[r2SCAN] magnesium tantalum nitride (Mg2TaN3) [Cmc21, No. 36]: ε∞ = 4.89, min ω_opt(Γ) = 136 cm-1, max. Gamma-point phonon frequency (incl. LO/TO splitting) = 873 cm-1
[r2SCAN0] lutetium zirconium oxide (Lu2ZrO5) [Cmcm, No. 63]: ε∞ = 3.37, min ω_opt(Γ) = 86 cm-1, max. Gamma-point phonon frequency (incl. LO/TO splitting) = 799 cm-1
[PBEsol+U] α-NiMoO4 [C2/m]: ε∞ = 4.78, ionic dielectric constant = 5.42, n = 2.19, refractive index anisotropy (Δn) = 0.117, optical reflectivity at photon energies below Eg = 0.139, electronic polarizability = 9.82 Å³ per formula unit
[r2SCAN+U and HSE06] Nd2CoS2O14Te2 [P-1, No. 2]: ε∞ = 3.14, ionic dielectric constant = 4.94, n = 1.77, refractive index anisotropy (Δn) = 0.106, optical reflectivity at photon energies below Eg = 0.078, electronic polarizability = 30.3 Å³ per formula unit
[r2SCAN] lithium beryllium zirconium fluoride (Li6BeZrF12) [I41/amd, No. 141] (remark: has imaginary modes): ε∞ = 2.10, n = 1.45, refractive index anisotropy (Δn) = 0.005, optical reflectivity at photon energies below Eg = 0.033, electronic polarizability = 12.6 Å³ per formula unit, maximum polar LO phonon wavenumber = 836 cm-1
[r2SCAN and r2SCAN+rVV10] In2BaSe2S2 [Cccm, No. 66]: ε∞ = 5.31, ionic dielectric constant = 3.87, n = 2.30, refractive index anisotropy (Δn) = 0.327, optical reflectivity at photon energies below Eg = 0.156, electronic polarizability = 29.1 Å³ per formula unit
[HSE06] Bi6ZnO16S2 [C2, No. 5]: ε∞ = 4.13, n = 2.03, refractive index anisotropy (Δn) = 0.166, optical reflectivity at photon energies below Eg = 0.116, electronic polarizability = 44.0 Å³ per formula unit
[HSE06] SmRbP4O12 [C2/c, No. 15]: ε∞ = 2.53, n = 1.59, refractive index anisotropy (Δn) = 0.003, optical reflectivity at photon energies below Eg = 0.052, electronic polarizability = 20.0 Å³ per formula unit
[r2SCAN] Ga2P3O9F3 [P63/m, No. 176]: ε∞ = 2.42, ionic dielectric constant = 3.08, n = 1.56, refractive index anisotropy (Δn) = 0.036, optical reflectivity at photon energies below Eg = 0.047, electronic polarizability = 16.4 Å³ per formula unit
[r2SCAN] rubidium gold germanide (Rb3AuGe4) [Pmmn, No. 59]: ε∞ = 8.06, ionic dielectric constant = 3.71, n = 2.84, refractive index anisotropy (Δn) = 1.374, optical reflectivity at photon energies below Eg = 0.229, electronic polarizability = 44.6 Å³ per formula unit
[HSE06] zinc gallium oxide (Zn2Ga2O5) [R3m, No. 160]: ε∞ = 3.73, n = 1.93, refractive index anisotropy (Δn) = 0.013, optical reflectivity at photon energies below Eg = 0.101, electronic polarizability = 11.1 Å³ per formula unit
[r2SCAN] magnesium cadmium oxide (MgCdO2) [I-42d, No. 122]: ε∞ = 3.88, ionic dielectric constant = 3.86, n = 1.97, refractive index anisotropy (Δn) = 0.003, optical reflectivity at photon energies below Eg = 0.106, electronic polarizability = 6.47 Å³ per formula unit
[HSE06] Li2WO3(TeO3) [P21/c]: ε∞ = 3.67, n = 1.92, refractive index anisotropy (Δn) = 0.179, optical reflectivity at photon energies below Eg = 0.099, electronic polarizability = 13.7 Å³ per formula unit
[r2SCAN+U and HSE06] barium strontium manganese oxide (BaSr3Mn4O12) [P-6m2, No. 187]: ε∞ = 5.35, ionic dielectric constant = 23.5, n = 2.31, refractive index anisotropy (Δn) = 0.304, optical reflectivity at photon energies below Eg = 0.157, electronic polarizability = 33.8 Å³ per formula unit
[r2SCAN] BaBF5 [Amm2, No. 38] (remark: has imaginary modes): ε∞ = 2.13, n = 1.46, refractive index anisotropy (Δn) = 0.026, optical reflectivity at photon energies below Eg = 0.035, electronic polarizability = 6.28 Å³ per formula unit, maximum polar LO phonon wavenumber = 1164 cm-1
[r2SCAN+U and HSE06] MnSbF4 [I41/amd, No. 141]: ε∞ = 4.33, ionic dielectric constant = 23.6, n = 2.08, refractive index anisotropy (Δn) = 0.130, optical reflectivity at photon energies below Eg = 0.123, electronic polarizability = 12.0 Å³ per formula unit